a model fitted to full electron-phonon transport (PBEsol, on bands fitted to HSE06's, with spin-orbit coupling) run on CuAu-ordered CuAlS2, carriers: holes finished: p-type PF_max (averaged over directions, model fitted to full electron-phonon matrix elements) = 19 μW/(cm K²)